Within PBEsol+DMFT, Cr<sub>2</sub>Ru<sub>3</sub>Rh<sub>3</sub>Cd<sub>4</sub> [Pmmm] is found to have an electronic heat capacity coefficient γ of 45.86 mJ/(mol K²).
Within PBEsol+DMFT, NiLi<sub>7</sub> [Fm-3m] is found to have an electronic heat capacity coefficient γ of 9.816 mJ/(mol K²).
Within PBEsol+DMFT, W<sub>2</sub>CoNi [C2/m] is found to have an electronic heat capacity coefficient γ of 13.912 mJ/(mol K²).
Within PBEsol+DMFT, the (100) surface of SrCo2Ga2 [I4/mmm] (8.3 Å film) is found to have an electronic heat capacity coefficient γ of 25.885 mJ/(mol K²).
LiBaNb<sub>2</sub>O<sub>6</sub> [P4/mmm] was studied in PBEsol+DMFT, where its electronic heat capacity coefficient γ equals 6.11 mJ/(mol K²).
Within PBEsol+DMFT, Hf<sub>3</sub>TiCN<sub>3</sub> [P3m1] is found to have an electronic heat capacity coefficient γ of 5.496 mJ/(mol K²).
Within PBEsol+DMFT, Ni<sub>8</sub>P [I4/mmm] is found to have an electronic heat capacity coefficient γ of 67.464 mJ/(mol K²).
NbCoNiAl [F-43m] (at 1.5 GPa) was studied in PBEsol+DMFT, where its electronic heat capacity coefficient γ equals 17.956 mJ/(mol K²).